Calculated properties

1. monoclinic Zn2MoO4(TeO3) in P2_1: r²SCAN (remark: signs depend on the cell's orientation) Pockels coefficient (r61) 0.54 pm/V, Pockels coefficient (r22) 0.28 pm/V
2. tetragonal Ag2CdGeS4 in I-42m: r²SCAN (remark: signs depend on the cell's orientation) Pockels coefficient (r41) 3.31 pm/V, Pockels coefficient (r63) 2.66 pm/V
3. tetragonal lanthanum gallium selenide (La5GaSe8) in I-4: r2SCAN and r2SCAN+rVV10 (remark: signs depend on the cell's orientation) Pockels coefficient (r63) -1.11 pm/V, Pockels coefficient (r13) 0.87 pm/V, Pockels coefficient (r41) -0.41 pm/V, Pockels coefficient (r51) 0.05 pm/V
4. monoclinic Ag2CdSiTe3S in Cm: r2SCAN and r2SCAN+rVV10 (remark: signs depend on the cell's orientation) Pockels coefficient (r42) -5.27 pm/V, Pockels coefficient (r11) 5.26 pm/V, Pockels coefficient (r23) -4.93 pm/V, Pockels coefficient (r13) 4.22 pm/V, Pockels coefficient (r51) 3.63 pm/V, Pockels coefficient (r31) 2.77 pm/V
5. orthorhombic cadmium antimonide (CdSb2) in Pna2_1: r2SCAN and r2SCAN+rVV10 (remark: signs depend on the cell's orientation) Pockels coefficient (r42) 2.48 pm/V, Pockels coefficient (r13) -1.96 pm/V, Pockels coefficient (r51) -1.94 pm/V, Pockels coefficient (r33) 1.68 pm/V, Pockels coefficient (r23) 1.43 pm/V
6. PtSiS in Pca21: r²SCAN (remark: signs depend on the cell's orientation) Pockels coefficient (r23) 0.45 pm/V, Pockels coefficient (r33) -0.45 pm/V, Pockels coefficient (r13) 0.15 pm/V, Pockels coefficient (r42) -0.03 pm/V, Pockels coefficient (r51) 0.00 pm/V
7. monoclinic Ga2Te2Se in Cc: r2SCAN and r2SCAN+rVV10 (remark: signs depend on the cell's orientation) Pockels coefficient (r21) 0.84 pm/V, Pockels coefficient (r31) -0.68 pm/V, Pockels coefficient (r53) 0.61 pm/V, Pockels coefficient (r62) 0.58 pm/V
8. trigonal barium palladium tungsten oxide (BaPdWO6) in P312: r²SCAN (remark: signs depend on the cell's orientation) Pockels coefficient (r22) 1.52 pm/V, Pockels coefficient (r41) -0.78 pm/V
9. tetragonal calcium silver titanium sulfide (CaAg2TiS4) in I-42m: r²SCAN (remark: signs depend on the cell's orientation) Pockels coefficient (r41) 6.24 pm/V, Pockels coefficient (r63) 5.71 pm/V
10. orthorhombic RbSb(SO4)F2 in Pna2_1: r²SCAN (remark: signs depend on the cell's orientation) Pockels coefficient (r42) 3.45 pm/V, Pockels coefficient (r33) 2.12 pm/V, Pockels coefficient (r23) 1.15 pm/V, Pockels coefficient (r51) 1.00 pm/V, Pockels coefficient (r13) 0.00 pm/V
11. triclinic ZnGaAlTe2Se2 in P1: r2SCAN and r2SCAN+rVV10 (remark: signs depend on the cell's orientation) Pockels coefficient (r31) 0.38 pm/V, Pockels coefficient (r33) -0.19 pm/V, Pockels coefficient (r12) 0.16 pm/V, Pockels coefficient (r62) -0.12 pm/V, Pockels coefficient (r61) 0.10 pm/V, Pockels coefficient (r21) -0.08 pm/V
12. HIO3 in P212121: r2SCAN and r2SCAN+rVV10 (remark: signs depend on the cell's orientation) Pockels coefficient (r52) -7.00 pm/V, Pockels coefficient (r63) -6.11 pm/V, Pockels coefficient (r41) -5.18 pm/V